When Y2AlAs3 (P-6m2) is calculated with PBEsol, the unit cell volume (6 atoms) is 134.6 Å³ and the volume per atom is 22.43 Å³.
When Pb3TaZr2O9 (P-3m1) is calculated with r2SCAN, the unit cell volume is 211.4 Å³, the number of atoms in the cell is 15 and the volume per atom is 14.09 Å³.
We ran optB86b-vdW on Tl2SrTe2 (R-3m) and found that its unit cell volume (hexagonal axes, 15 atoms) is 545.9 Å³ and its volume per atom is 36.39 Å³.
When Ca2CdAsSb (Cmc21) is calculated with PBEsol, the unit cell volume (20 atoms) is 539.9 Å³ and the volume per atom is 26.99 Å³.
When PdZnAl4 (I41/amd) is calculated with r2SCAN, the unit cell volume is 411.4 Å³, the number of atoms in the cell is 24 and the volume per atom is 17.14 Å³.
When Ga4TeSe3 (P3m1) is calculated with PBE+D3(BJ), the unit cell volume is 207.6 Å³ and the number of formula units Z is 1.
When C54 TiSi2 (Fddd) is calculated with r2SCAN, the unit cell volume (24 atoms) is 336.0 Å³ and the volume per atom is 14.00 Å³.
When Pt6Ge2Si (P-62m) is calculated with optPBE-vdW, the unit cell volume (Z = 1) is 141.5 Å³ and the volume per atom is 15.72 Å³.
We ran rVV10 on Mo3SnS7Te (P3m1) and found that its unit cell volume is 246.5 Å³ and its number of atoms in the cell is 12.
When Ca2Os2Ge2C (C2/m) is calculated with HSE06, the unit cell volume is 253.5 Å³, the number of atoms in the cell is 14 and the volume per atom is 18.10 Å³.
We ran LDA on rock-salt VO (Fm-3m) and found that its unit cell volume (Z = 4) is 68.32 Å³.
When Fe3CoPd2 (P2/m) is calculated with PBEsol, the unit cell volume is 74.88 Å³ and the number of atoms in the cell is 6.
We ran MACE-MPA-0 (machine-learned potential) on cubic perovskite KBiO3 (Pm-3m) and found that its unit cell volume is 79.93 Å³ and its number of formula units Z is 1.
When alpha-WB (I41/amd) is calculated with MACE-MPA-0 (machine-learned potential), the unit cell volume is 167.5 Å³ and the number of formula units Z is 8.
We ran r2SCAN on Re6P13 (R-3) and found that its unit cell volume (hexagonal axes, 114 atoms) is 1784 Å³.
When delafossite CuGaO2 is calculated with PBEsol, the unit cell volume (hexagonal axes, 12 atoms) is 130.6 Å³.
When CaAs3 (P-1) is calculated with r2SCAN, the unit cell volume (Z = 2) is 187.4 Å³.
We ran PBEsol on ordered Sc0.5Ga0.5N (R-3m) and found that its unit cell volume (hexagonal axes) is 123.6 Å³ and its number of atoms in the cell is 12.
We ran PBE on FeAlF5 (Immm) and found that its unit cell volume is 171.6 Å³, its number of formula units Z is 2 and its volume per atom is 12.26 Å³.
We ran r2SCAN on Na2Li2SnO4 (P-1) and found that its unit cell volume (Z = 1) is 105.8 Å³.
When 1T-VS2 is calculated with r2SCAN, the unit cell volume is 55.47 Å³ and the number of formula units Z is 1.
We ran r2SCAN on TiOsSi (Ima2) and found that its unit cell volume (Z = 12) is 512.3 Å³ and its volume per atom is 14.23 Å³.
We ran r2SCAN on AlTiTaN4 (Pnma) and found that its unit cell volume is 305.5 Å³, its number of atoms in the cell is 28 and its volume per atom is 10.91 Å³.
When Pd2ZnSi2 (C2/m) is calculated with HSE12, the unit cell volume is 159.4 Å³ and the number of formula units Z is 2.
We ran GFN1-xTB (tight binding) on W8Hg (I4/mmm) and found that its unit cell volume (18 atoms) is 308.2 Å³ and its volume per atom is 17.12 Å³.
We ran HSEsol on antifluorite Li2Se and found that its unit cell volume (12 atoms) is 209.4 Å³.
We ran SevenNet-l3i5 (machine-learned potential) on Sr2TaNbO6 (Fm-3m) and found that its unit cell volume is 544.1 Å³ and its number of formula units Z is 4.
When VSeTe (P3m1) is calculated with rVV10, the unit cell volume is 71.48 Å³, the number of atoms in the cell is 3 and the volume per atom is 23.83 Å³.
When MnTe (P63/mmc) is calculated with PET-OMat-S (machine-learned potential) (remark: doubtful: it relaxed to a cell whose proportions differ from the given one's by over 8%), the unit cell volume is 92.94 Å³, the number of atoms in the cell is 4 and the volume per atom is 23.23 Å³.
When Pd8O4BrCl7 (Pmm2) is calculated with r2SCAN, the unit cell volume is 402.8 Å³ and the number of formula units Z is 1.
We ran r2SCAN on Ba4NBr4F (I222) and found that its unit cell volume (Z = 2) is 652.6 Å³ and its volume per atom is 32.63 Å³.
When FePt5 (P-62m) is calculated with SevenNet-0 (machine-learned potential), the unit cell volume (6 atoms) is 89.78 Å³ and the volume per atom is 14.96 Å³.